r2SCAN predicts that AgLa2Si [Amm2] has an energy above hull of 50 meV/atom, a cohesive energy of 4.36 eV/atom, a states at Fermi level of 0.64 per eV per atom, an unenhanced Sommerfeld coefficient of 6.00 mJ/(mol K²) and a density of 6.19 g/cm³.